Calculated properties

We ran r2SCAN meta-GGA on Ca2BeN2 [I4/mmm] and found that its mean electron effective mass is 0.36 electron masses.